When In2CdS4 (spinel, Fd-3m) is measured, the linear thermal expansion coefficient is 8.4 10⁻⁶/K (298 K). When In2CdS4 (I-4) is calculated with PET-OMAD, quasi-harmonic to first order (on a structure that the potential relaxed and DFT didn't), the mean linear thermal expansion at 300 K by a learned potential is 7.1 10⁻⁶/K, the mean linear thermal expansion from 300 to 1000 K by a learned potential is 7.8 10⁻⁶/K, the mean Grüneisen parameter at 300 K by a learned potential is 0.41, the thermal expansion along a at 300 K by a learned potential is 5.9 10⁻⁶/K, the thermal expansion along b at 300 K by a learned potential is 5.9 10⁻⁶/K and the thermal expansion along c at 300 K by a learned potential is 9.7 10⁻⁶/K.
We ran r2SCAN on NaLi2B3F12 (Cmcm) (remark: without LO-TO splitting) and found that its highest zone-center phonon is 1169 cm⁻¹.
When Mn2CrF6 (P21/c) is calculated with r2SCAN+U, the theoretical band gap is 2.04 eV.
When SbICl2 (Pnma) is calculated with r2SCAN+rVV10, the theoretical least direct gap is 3.10 eV.